{"compound": "Sr4Bi2O9", "space_group": "P2_1/c, No. 14", "system": "H_i, in equilibrium with the phases into which the crystal would decompose", "method": "r2SCAN with HSE06 band edges", "remark": "further charges may be stable", "formation energy with Fermi level at valence band top (charge -1) [eV]": 2.57}
{"compound": "Rb2TbScTe4", "space_group": "P2/m", "system": "Zr on Sc's site, in the growth that favours it most", "method": "r2SCAN+rVV10 with HSE06 band edges", "formation energy with Fermi level at valence band top (charge +1) [eV]": -0.83, "formation energy with Fermi level at valence band top (charge 0) [eV]": 0.29, "formation energy with Fermi level at valence band top (charge -1) [eV]": 1.93, "formation energy with Fermi level at valence band top (charge -2) [eV]": 4.36}
{"compound": "Mg3HgO4", "space_group": "Cmmm, No. 65", "system": "O_i, in equilibrium with the phases into which the crystal would decompose", "method": "r2SCAN with HSE06 band edges", "remark": "further charges may be stable", "formation energy with Fermi level at valence band top (charge 0) [eV]": 2.09, "formation energy with Fermi level at valence band top (charge -1) [eV]": 4.08, "formation energy with Fermi level at valence band top (charge -2) [eV]": 6.17}
{"compound": "Mg2Al2S5", "space_group": "P-3m1, No. 164", "system": "S_i, in the growth that favours it most", "method": "r2SCAN+rVV10 with HSE06 band edges", "remark": "further charges may be stable", "formation energy with Fermi level at valence band top (charge 0) [eV]": 1.91, "formation energy with Fermi level at valence band top (charge -1) [eV]": 4.25, "formation energy with Fermi level at valence band top (charge -2) [eV]": 5.30}
{"compound": "La2O2Se", "space_group": "P-3m1", "system": "interstitial Se, in the growth that favours it most", "method": "r2SCAN with HSE06 band edges", "formation energy with Fermi level at valence band top (charge +2) [eV]": 2.28, "formation energy with Fermi level at valence band top (charge 0) [eV]": 3.75, "formation energy with Fermi level at valence band top (charge -1) [eV]": 5.12, "formation energy with Fermi level at valence band top (charge -2) [eV]": 6.48}
{"compound": "ScSb3Te6", "space_group": "R-3m, No. 166", "system": "Sc_Sb, in the growth that favours it most", "method": "r2SCAN+rVV10 with HSE06 band edges", "formation energy with Fermi level at valence band top (charge 0) [eV]": 0.08}
{"compound": "Ca2Ta2O7", "space_group": "C2/m", "system": "interstitial O, in the growth that favours it most", "method": "r2SCAN with HSE06 band edges", "formation energy with Fermi level at valence band top (charge +2) [eV]": 0.59, "formation energy with Fermi level at valence band top (charge +1) [eV]": 0.71, "formation energy with Fermi level at valence band top (charge 0) [eV]": 1.64, "formation energy with Fermi level at valence band top (charge -1) [eV]": 4.73, "formation energy with Fermi level at valence band top (charge -2) [eV]": 8.05}
{"compound": "ZrCuSiAs-type LaZnAsO", "system": "F_O, in the growth that favours it most", "method": "r2SCAN with HSE06 band edges", "remark": "further charges may be stable", "formation energy with Fermi level at valence band top (charge +1) [eV]": -0.91}
{"compound": "AgZnGaS3", "space_group": "Cm, No. 8", "system": "Ag_Zn, in the growth that favours it most", "method": "r2SCAN with HSE06 band edges", "formation energy with Fermi level at valence band top (charge +1) [eV]": 1.37, "formation energy with Fermi level at valence band top (charge 0) [eV]": 0.49, "formation energy with Fermi level at valence band top (charge -1) [eV]": 1.02}
{"compound": "K6Na3GaSb4", "space_group": "P6_3/mmc, No. 194", "system": "V_K, in the growth that favours it most", "method": "r2SCAN+rVV10 with HSE06 band edges", "remark": "further charges may be stable", "formation energy with Fermi level at valence band top (charge 0) [eV]": 0.69, "formation energy with Fermi level at valence band top (charge -1) [eV]": 1.25}
{"compound": "Sr2CoTaO6", "space_group": "Fm-3m", "system": "F on O's site, in the growth that favours it most", "method": "r2SCAN with HSE06 band edges", "formation energy with Fermi level at valence band top (charge +1) [eV]": -1.43, "formation energy with Fermi level at valence band top (charge 0) [eV]": 1.42}
{"compound": "zinc-blende GeSi", "space_group": "F-43m", "system": "Cd on Ge's site, in the growth that favours it most", "method": "r2SCAN with HSE06 band edges", "formation energy with Fermi level at valence band top (charge 0) [eV]": 2.42, "formation energy with Fermi level at valence band top (charge -1) [eV]": 2.79, "formation energy with Fermi level at valence band top (charge -2) [eV]": 3.63}
{"compound": "SrZn2As2", "space_group": "P-3m1, No. 164", "system": "Tb_Sr, in the growth that favours it most", "method": "r2SCAN with HSE06 band edges", "formation energy with Fermi level at valence band top (charge +1) [eV]": -0.06, "formation energy with Fermi level at valence band top (charge 0) [eV]": 1.08}
{"compound": "Ca4SiN4", "space_group": "P2_1/c, No. 14", "system": "N_i, in the growth that favours it most", "method": "r2SCAN with HSE06 band edges", "remark": "further charges may be stable", "formation energy with Fermi level at valence band top (charge -3) [eV]": 8.40}
{"compound": "SrMg2N2", "space_group": "P-3m1, No. 164", "system": "V_Sr, in the growth that favours it most", "method": "r2SCAN with HSE06 band edges", "remark": "further charges may be stable", "formation energy with Fermi level at valence band top (charge -1) [eV]": 4.98, "formation energy with Fermi level at valence band top (charge -2) [eV]": 5.59}
{"compound": "Zn2Si2As3P", "space_group": "C2, No. 5", "system": "V_Si, in the growth that favours it most", "method": "r2SCAN with HSE06 band edges", "formation energy with Fermi level at valence band top (charge -4) [eV]": 7.64}
{"compound": "ZnAl2Te4", "space_group": "I-4", "system": "F on Te's site, in the growth that favours it most", "method": "r2SCAN+rVV10 with HSE06 band edges", "formation energy with Fermi level at valence band top (charge +1) [eV]": 0.80, "formation energy with Fermi level at valence band top (charge 0) [eV]": 2.57, "formation energy with Fermi level at valence band top (charge -1) [eV]": 3.52}
{"compound": "SrAl4O7 (strontium dialuminate)", "space_group": "C2/c, No. 15", "system": "H_i, in the growth that favours it most", "method": "r2SCAN with HSE06 band edges", "formation energy with Fermi level at valence band top (charge +1) [eV]": -1.66, "formation energy with Fermi level at valence band top (charge 0) [eV]": 3.02, "formation energy with Fermi level at valence band top (charge -1) [eV]": 6.05}
{"compound": "Li2SrGeS4", "space_group": "I-42m, No. 121", "system": "Ge_Li, in the growth that favours it most", "method": "r2SCAN with HSE06 band edges", "remark": "further charges may be stable", "formation energy with Fermi level at valence band top (charge +3) [eV]": -1.62, "formation energy with Fermi level at valence band top (charge +2) [eV]": -1.13, "formation energy with Fermi level at valence band top (charge +1) [eV]": -0.74, "formation energy with Fermi level at valence band top (charge 0) [eV]": 1.79, "formation energy with Fermi level at valence band top (charge -1) [eV]": 4.92}
{"compound": "CuSbS3", "space_group": "R-3, No. 148", "system": "V_Cu, in the growth that favours it most", "method": "r2SCAN+rVV10 with HSE06 band edges", "formation energy with Fermi level at valence band top (charge 0) [eV]": 0.63, "formation energy with Fermi level at valence band top (charge -1) [eV]": 1.48}
{"compound": "Bi12TiO20", "space_group": "I23, No. 197", "system": "Cl_O, site 8c at 0.19 0.19 0.19, in the growth that favours it most", "method": "r2SCAN with HSE06 band edges", "formation energy with Fermi level at valence band top (charge +1) [eV]": -0.79, "formation energy with Fermi level at valence band top (charge -1) [eV]": 5.92}
{"compound": "CdZnTe2", "space_group": "Cm, No. 8", "system": "Cd_Zn, site 2a at 0.75 0 0.42, in the growth that favours it most", "method": "r2SCAN+rVV10 with HSE06 band edges", "formation energy with Fermi level at valence band top (charge +2) [eV]": 0.78, "formation energy with Fermi level at valence band top (charge +1) [eV]": 0.27, "formation energy with Fermi level at valence band top (charge 0) [eV]": -0.04, "formation energy with Fermi level at valence band top (charge -1) [eV]": 2.72}
{"compound": "C21H14BrClN2", "space_group": "P-1, No. 2", "system": "V_C, site 2i at 0.44 0.21 0.17, in equilibrium with the phases into which the crystal would decompose", "method": "r2SCAN+rVV10 with HSE06 band edges", "remark": "further charges may be stable", "formation energy with Fermi level at valence band top (charge +1) [eV]": 1.06, "formation energy with Fermi level at valence band top (charge 0) [eV]": 0.87, "formation energy with Fermi level at valence band top (charge -1) [eV]": 5.13}
{"compound": "PbTiO3 (lead(II) titanate)", "space_group": "C2/c, No. 15", "system": "N_O, site 8f at 0.1 0.44 0.92, in the growth that favours it most", "method": "r2SCAN with HSE06 band edges", "formation energy with Fermi level at valence band top (charge +3) [eV]": 0.24, "formation energy with Fermi level at valence band top (charge +2) [eV]": 1.21, "formation energy with Fermi level at valence band top (charge 0) [eV]": 3.69, "formation energy with Fermi level at valence band top (charge -1) [eV]": 4.58}